Q: What does r²SCAN give for Pd$_{4}$Cu$_{5}$ (space group #139)?
A: The lightness in the CIE L*a*b* color space is 82, the redness (a*) is 2, the CIELAB b* is 6 and the CIELAB chroma C* is 7.

Task: estimate the r²SCAN result for VW$_{4}$Mo$_{3}$ (space group #71).
Answer: lightness in the CIE L*a*b* color space 80, redness (a*) 3, CIELAB b* 1 and CIELAB chroma C* 3

Task: estimate the r²SCAN result for Sr$_{2}$MgCu$_{3}$As$_{4}$ (space group #115).
Answer: lightness in the CIE L*a*b* color space 64, redness (a*) -4, CIELAB b* -5 and CIELAB chroma C* 7

Task: estimate the r²SCAN result for Y$_{6}$Ag$_{5}$In (space group #65).
Answer: lightness in the CIE L*a*b* color space 72, redness (a*) 0.00, CIELAB b* 10 and CIELAB chroma C* 10